Simulation summary

r²SCAN predicts that non-crystalline Ni51Si21N28 (at.%) (remark: a learned potential made the glass; the alloy has partly unmixed) has a DOS at EF of 0.52 per eV per atom and a Sommerfeld constant from the bare density of states of 1.4 ×10⁻⁴ k_B/K per atom.
In the lab, F2Mg (P42/mnm) shows a standard entropy of 57.2 J/(mol K) (rutile, 298 K). r²SCAN gives tetragonal F2Mg a S(298.15 K) of 54.90 J/(mol K).